Calculated properties

Q: What does DFT-r2SCAN give for niobium dioxyfluoride in Cc, No. 9?
A: The main Raman peak position is 200 cm^-1, the percentage contribution of the strongest mode to the total integrated Raman intensity is 25, the scattering efficiency of the strongest Raman-active phonon is 2300 ×10⁻⁹ per cm per sr, the Raman scattering efficiency integrated over the whole spectrum is 9100 ×10⁻⁹ per cm per sr and the orientationally averaged clamped-ion permittivity is 4.26.

Q: What does DFT-r2SCAN give for zirconyl fluoride in Pnna, No. 52?
A: The magnitude of CQ(O) is 0.743 MHz, the max. NQR freq. (O) is 0.202 MHz, the electric field gradient Vzz at F is 4.04 ×10²¹ V/m² and the quadrupole asymmetry parameter for fluorine is 0.43.

Q: What does DFT-r2SCAN give for double perovskite Ca2ScTaO6?
A: The mean on-site interatomic force constant (IFC) for Ca is 121 N/m, the mean on-site interatomic force constant (IFC) for Sc is 264 N/m, the mean on-site interatomic force constant (IFC) for Ta is 495 N/m and the mean on-site interatomic force constant (IFC) for O is 195 N/m.

Q: What does DFT-r2SCAN give for La2EuRhPt2Pb3 in Amm2?
A: The formation enthalpy is -0.91 eV/atom.